Computed values

According to HSE06, the hydrogen interstitial in barium hexaselenohypodiphosphate in P2_1/c, #14 (remark: further charges may be stable) has a (+1/-1) transition level above the valence band of 1.67 eV and a (+1/-1) transition level below the conduction band of 1.46 eV.
According to HSE06, germanium on the boron site in c-boron arsenide (remark: further charges may be stable) has a (+1/0) donor level above the valence band of 1.79 eV and a (+1/0) donor level below the conduction band of 0.04 eV.
According to HSE06, tin on the antimony site in InSb2S4Cl in C2/m, #12 (Wyckoff 4i, at 0.45 0 0.22 in direct coordinates) (remark: further charges may be stable) has a (+1/-1) transition level above the valence band of 0.67 eV and a (+1/-1) transition level below the conduction band of 1.53 eV.
At the HSE06 level, a pair made of a gallium-on-arsenic antisite defect and a gallium-on-arsenic antisite defect in zinc-blende gallium arsenide in F-43m, #216 shows a (+2/+1) double donor level above the valence band of 0.06 eV, a (+2/+1) double donor level below the conduction band of 1.29 eV, a (+1/0) donor level above the valence band of 0.21 eV, a (+1/0) donor level below the conduction band of 1.14 eV, a (0/-1) acceptor level above the valence band of 0.35 eV and a (0/-1) acceptor level below the conduction band of 1.00 eV.
According to DD-RSH-CAM, a tantalum monovacancy in barium cadmium tantalate in P-3m1, #164 (remark: further charges may be stable) has a (+1/0) donor level above the valence band of 1.97 eV, a (+1/0) donor level below the conduction band of 4.32 eV, a (0/-1) acceptor level above the valence band of 2.37 eV, a (0/-1) acceptor level below the conduction band of 3.92 eV, a (-1/-5) transition level above the valence band of 3.32 eV and a (-1/-5) transition level below the conduction band of 2.97 eV.
At the PBE0 level, a pair made of boron on the silicon site and a nitrogen monovacancy in disilicon dinitride oxide in Cmc2_1, #36 (remark: B_Si–v_N can rearrange into a lower defect) shows a (0/-2) transition level above the valence band of 5.72 eV.
At the r2SCAN with HSE06 band edges level, the hydrogen interstitial in Al2Si2O7 in C2/m, #12 (remark: The perfect crystal gains by a distortion that a defect or a carrier set off in another calculation, so it is probably unstable at 0 K, and these numbers are for the undistorted form) shows a (+1/-1) transition level above the valence band of 4.92 eV and a (+1/-1) transition level below the conduction band of 2.38 eV.
At the r2SCAN level, an oxygen monovacancy in glassy Al40O60 (site-to-site average) (remark: the same calculation in HSE06 failed its lab check; a learned potential made the glass) shows a (+2/+1) double donor level above the valence band of 3.52 eV, a (+1/0) donor level above the valence band of 2.60 eV, a (0/-1) acceptor level above the valence band of 4.78 eV, a (-1/-2) double acceptor level above the valence band of 4.28 eV, a (+2/0) transition level above the valence band of 3.06 eV and a (0/-2) transition level above the valence band of 4.53 eV.
According to PBE0, a pair made of lanthanum on the hafnium site and silicon on the hafnium site in o-hafnium oxide in Pca2_1, #29 has a (0/-1) acceptor level above the valence band of 1.49 eV.
According to HSE06, boron on the carbon site in ScAlCO in P6_3mc, #186 has a (+1/0) donor level above the valence band of 0.26 eV, a (+1/0) donor level below the conduction band of 1.92 eV, a (0/-1) acceptor level above the valence band of 0.80 eV and a (0/-1) acceptor level below the conduction band of 1.37 eV.
According to HSE06, a copper monovacancy in KCu4AsS4 in P2_1, #4 (Wyckoff site 2a, x = 0.13, y = 0.49, z = 0.39) has a (0/-1) acceptor level above the valence band of 0.13 eV and a (0/-1) acceptor level below the conduction band of 2.12 eV.
According to DD-RSH-CAM, aluminum on the tin site in tin disulfide in R-3m, #166 (Wyckoff 6c, x = 0, y = 0, z = 0.44) has a (+1/0) donor level above the valence band of 0.85 eV, a (+1/0) donor level below the conduction band of 1.80 eV, a (0/-1) acceptor level above the valence band of 0.88 eV and a (0/-1) acceptor level below the conduction band of 1.77 eV.